Crystal  Space group  Case  Functional  Remark  Result  expt.
Si  P21/m  -  hybrid DFT (HSE06)  -  calculated band gap 0.81 eV  Si (phase not stated): band gap = 1.12 eV (indirect, intrinsic)
NaCuSbTe3  P21/m  -  r²SCAN+rVV10  -  total DOS at the Fermi energy calculated with SOC 0.41 per eV per atom  -
rhombohedral BiRbS2  No. 166  -  r²SCAN+rVV10 and r²SCAN  -  electron Fröhlich parameter αe 1.60; electron polaron stabilization energy 41 meV; conduction-band polaron mass 0.38 m_0; effective LO phonon energy ħω_LO 26 meV  -
cubic ZnLiP  No. 216  -  hybrid DFT (HSE06)  -  calculated Eg^dir 2.65 eV  -
monoclinic Zn4Cu3Ni2  No. 12  -  DFT (r2SCAN)  -  plasma energy 6.63 eV; Fermi-surface rms average of vF 8.31 ×10⁵ m/s; ρλ 9.76 ×10⁻¹⁶ Ω m²; ωp,min 5.60 eV; maximum plasma frequency 7.53 eV; ρ × λ (best axis) 7.89 ×10⁻¹⁶ Ω m²  -
orthorhombic RhNiLa2  No. 38  -  DFT (r2SCAN)  -  modulus of rigidity 17.1 GPa; Young's modulus E 47.4 GPa; ν 0.38; crystal density 7.86 g/cm^3; modulus of hydrostatic compression 67.1 GPa; universal anisotropy index (5G_V/GR + KV/KR − 6) 1.1  -
tetragonal CoPrGe  No. 129  no spin  DFT (r2SCAN)  -  crystal density 7.56 g/cm^3; density of states at the Fermi level 0.778 per eV per atom  -
SrOs2B2  I4/mmm  -  DFT (r2SCAN)  -  lowest formation energy of an AB + BA antisite defect pair 3.55 eV  -
hexagonal ScTe  No. 194  -  r²SCAN+rVV10  -  elongation of the Wulff polyhedron 1.18; Wulff shape flatness 1; Wulff-averaged surface energy 0.79 J/m^2; formation energy of a 5-nanometer particle -1.187 eV atom⁻¹; Wulff shape sphericity Ψ 0.93  -
PuGa  Immm  -  DFT (r2SCAN)  -  ΔEf -0.51 eV atom⁻¹  -
orthorhombic FeGdO3  -  -  optB86b-vdW  -  C33 262 GPa; C44 80.4 GPa; C66 105 GPa  -
monoclinic BiEuRa2O6  No. 12  -  DFT (r2SCAN)  -  E(VB) − E(VB−1) in the spin channel of the valence-band maximum 0.01 eV  -
tetragonal CuIr2Sc3  No. 123  -  DFT (r2SCAN)  -  elastic constant C11 243 GPa; elastic constant C12 90.2 GPa; elastic constant C13 102 GPa; elastic constant C33 199 GPa; elastic constant C44 72.6 GPa; elastic constant C66 66.2 GPa  -
PdPtSbO6  C2/c  -  r²SCAN shifted to the HSE06 gap  -  calculated energy difference ΔE (absorption onset minus band gap) 0.12 eV; direct absorption onset at α = 10 μm⁻¹ 1.58 eV; linear absorption coefficient (direct transitions, 589 nm) 36 per μm; ideal solar conversion efficiency of a 0.5 micron thick PV cell without phonon-assisted absorption 29.1 %  -
monoclinic C4H6AgF6N2Sb  No. 14  -  r²SCAN+rVV10  -  energy above the ground-state hull 222 meV atom⁻¹; cohesive energy of the solid 4.23 eV atom⁻¹; crystal density 2.94 g/cm^3; formation energy per atom including spin-orbit coupling -0.944 eV atom⁻¹  -
tetragonal Ga4Cu3PtLa2  No. 115  -  DFT (r2SCAN)  -  principal EFG component Vzz at the La site 2.97 ×10²¹ V/m²; quadrupole asymmetry parameter for lanthanum 0.64; magnitude of the La quadrupole coupling constant 14.8 MHz; highest La NQR frequency 3.04 MHz  -
hexagonal Rh5B4  No. 194  -  DFT (r2SCAN)  -  L* value 73; colour parameter a* 4; CIELAB yellow-blue coordinate b* 1; CIE 1976 a,b chroma 4  -
hexagonal NaRb2P  No. 194  -  r²SCAN+rVV10 shifted to the HSE06 gap  -  calculated energy difference ΔE (absorption onset minus band gap) 0.26 eV; direct absorption onset at α = 10 μm⁻¹ 2.08 eV; linear absorption coefficient (direct transitions, 589 nm) 11 per μm; ideal solar conversion efficiency of a 0.5 micron thick PV cell without phonon-assisted absorption 23.4 %  -
rhombohedral Ca2N  No. 166  -  DFT (r2SCAN)  -  shear modulus (isotropic average) 15.8 GPa; effective isotropic Young modulus Y 41.5 GPa; Poisson's ratio (polycrystalline average) 0.310; C11 107 GPa; C12 29.4 GPa; C13 5.3 GPa  -
hexagonal Zr4ZnN2S  No. 187  -  DFT (r2SCAN)  -  elastic constant C11 272 GPa; elastic constant C12 113 GPa; elastic constant C13 95.9 GPa; elastic constant C33 253 GPa; elastic constant C44 108 GPa  -
orthorhombic Pd3HfSc2  No. 65  -  DFT (r2SCAN)  -  principal EFG component Vzz at the Sc site -0.53 ×10²¹ V/m²; quadrupole asymmetry parameter for scandium 0.92; magnitude of the Sc quadrupole coupling constant 2.80 MHz; highest Sc NQR frequency 0.546 MHz; principal EFG component Vzz at the Hf site 4.69 ×10²¹ V/m²; quadrupole asymmetry parameter for hafnium 0.29  -
monoclinic CaAg2Cs2Br6  No. 12  -  r²SCAN+rVV10  -  energy above the ground-state hull 55 meV atom⁻¹; cohesive energy of the solid 3.23 eV atom⁻¹; crystal density 4.32 g/cm^3  -
MgPd2Ag  P4/mmm  -  DFT (r2SCAN)  -  B0 124 GPa  -
Ni2PtSi  P4/mmm  -  DFT (r2SCAN)  -  total DOS at the Fermi energy calculated with SOC 0.38 per eV per atom; SOC-corrected cohesive energy 5.17 eV atom⁻¹  -
Ba2ZnSe2F2  P-4m2  -  DFT (r2SCAN)  -  high-frequency relative permittivity 4.57; ionic dielectric constant 7.12; n 2.14; birefringence δ 0.226; normal-incidence reflectance below the band gap 0.132; optical polarizability 21.3 Å³ per formula unit  -
triclinic TiHfAuO5  No. 2  -  r²SCAN+U  -  ΔEf -2.65 eV atom⁻¹  -
triclinic WIrSb4C6O6F26  No. 1  -  hybrid DFT (HSE06)  -  calculated Eg^dir 1.96 eV  -
monoclinic BeZnS2  No. 8  -  DFT (r2SCAN)  -  average on-site IFC (Zn) 126 N/m; average on-site IFC (Be) 127 N/m; average on-site IFC (S) 176 N/m  -
orthorhombic Ti2ZrO  No. 65  -  the RPA on the bulk modulus (on r²SCAN's orbitals)  -  B_RPA 150 GPa  -
LaCO  C2/m  -  r²SCAN+rVV10  -  crystal density 5.41 g/cm^3; decomposition energy (negative if stable) 49 meV atom⁻¹; cohesive energy of the solid 7.08 eV atom⁻¹  -
10PbO-90TeO2 glass (mol%)  -  -  r²SCAN+rVV10  a learned potential made the glass; this method failed its lab check; its conductivities tend to be low  κAF at 600 K 0.555 W/m·K  -
cubic BiMg3N  No. 221  Bi_i  r²SCAN with HSE06 band edges  further charges may be stable  zero-phonon transition energy for hole capture by the q = +2 defect 0.76 eV; lattice relaxation energy for hole capture by the +2 charge state 0.26 eV; mean phonon energy ħω for hole capture at q = +2 38 meV; lower-bound Huang-Rhys factor for capture of a hole by the defect with charge +2 6.9; classical nonradiative hole-trapping barrier (defect charge +2 before capture) 0.24 eV; free-to-bound emission peak (radiative hole capture, initial q = +2) 0.50 eV  -